Calculated properties

crystal	space group	system	functional	remark	result	lab value
AlVO$_4$	I4$_1$/a, No. 88	-	PBE+U	-	calculated bandgap 2.12 eV	-
Mn$_2$F$_5$	C2/c, No. 15	-	PBE+U	the magnetic order is undecided	max. atomic moment 4.28 Bohr magnetons; μ_0M_s 0.09 T; energy by which FM order is favored over the best competing order -10 meV per magnetic atom	-
Ca$_3$NiO$_4$	Pm$\bar{3}$m, No. 221	-	PBE	-	cell volume per atom 12.9 Å³/atom	-
PbF$_4$	I4/mmm, No. 139	2D form, 1-layer-thick film	PET-OMat-S+D3(BJ) (machine-learned potential)	-	cleaving energy 0.33 J m⁻²	-
BN	P-6m2	+3% biaxial strain in the (0001) plane	PBEsol on HSE06 bands+SOC	-	spherically averaged electron mobility μ$_n$ (300 K) 27.58 cm2/V·s; mean electron mobility in the plane of strain at 300 K 39.31 cm2/V·s; electron mobility μ$_e$ normal to the strain plane at 300 K 4.109 cm2/V·s; one-third of the trace of the hole mobility tensor at 300 K 53.24 cm2/V·s; average μ$_h$ in the strain plane at 300 K 76.38 cm2/V·s; hole mobility perpendicular to the strained plane at 300 K 6.961 cm2/V·s	BN (zincblende, F-43m): electron mobility 200 cm²/(V s) (n-type, highest achieved, donor density 6e16 cm-3); unstrained BN (cubic, F-43m): hole mobility 500 cm²/(V s) (300 K)
VO$_2$F	Cc, No. 9	-	r²SCAN+rVV10	-	static k value 30.7	-
GaBNP	P3m1, No. 156	(0001)-plane biaxial strain: -3%	HSE06@PBE	-	calculated bandgap 1.39 eV	-
Tl4SnS4	P21/c	-	r²SCAN+rVV10	-	magnetic moment 0.00 Bohr magnetons per atom	-
Ti4NiP	P4/mcc	-	r2SCAN	-	density 5.31 g/cm³; ΔE vs. competing phases 106 meV/atom; cohesive energy 5.11 eV per atom; electronic DOS g(E$_F$) 0.93 per eV per atom	-
WMo$_2$B$_2$	P4/mbm, No. 127	-	r2SCAN	-	density 11.56 g/cm³; cohesive energy 6.69 eV per atom; electronic DOS g(E$_F$) 0.458 per eV per atom	-
CaLaBi	I4/mmm, No. 139	-	anisotropic Eliashberg theory in PBEsol	-	T$_c$ obtained by solving the anisotropic Eliashberg equations 0.0 K	-
B$_5$PSe$_2$S$_2$	P3m1, No. 156	-	HSE06	-	calculated bandgap 1.92 eV	-
Na$_3$ZrSbO$_6$	R$\bar{3}$c, No. 167	-	r2SCAN	-	density 4.25 g/cm³; ΔE vs. competing phases 196 meV/atom; cohesive energy 4.75 eV per atom	-
Y3Rh2	R-3	-	r2SCAN	-	density 6.72 g/cm³; ΔE vs. competing phases 7 meV/atom; cohesive energy 5.41 eV per atom; electronic DOS g(E$_F$) 0.60 per eV per atom	-
YPdIn	P$\bar{6}$2m, No. 189	-	the RPA on formation and cohesion (on PBEsol's orbitals)	-	cohesive energy E$_{coh}$ from ACFDT-RPA 4.20 eV per atom	-
Li$_3$U$_2$N$_5$	Cmmm, No. 65	-	PBE	-	calculated minimum direct energy gap 0.91 eV	-
SrHg	Pm-3m	-	PBEsol	-	K$_0$ 34 GPa	-
GaAl3As4	Pm	+1.5% shear strain between [001] and [100]	PBEsol+D3(BJ)	-	average electron effective mass 0.10 m_0	-
InScN2	R3m	-	PBEsol	-	average electron effective mass 0.20 m_0	-
CrAsO$_3$	R$\bar{3}$, No. 148	-	r²SCAN+rVV10	-	G 31 GPa; Young's modulus (Y) 78 GPa	-
fluorite-type LuH$_2$	-	4 GPa	PBE	-	N(E) within ~0.2 eV of E$_F$ 0.188 states/eV per atom; mean Fermi velocity ⟨v$_F$⟩ 7.319 10⁵ m/s	-
YScRh5P2	P4/mmm	-	r2SCAN	-	magnetic moment 0.00 Bohr magnetons per atom	-
CaCu2Zn3	P6/mmm	-	PBEsol	-	enthalpy of formation -0.22 eV per atom	-
24R-SiC	-	(0001)-plane biaxial strain: +2%	GFN1-xTB (tight binding)	-	hole conductivity effective mass (directional harmonic mean) 0.758 m_0; strain energy 13.35 meV/atom; avg. in-plane stress (+ = tension) 9.178 GPa	unstrained SiC (6H, P63mc): hole mass 1 m_e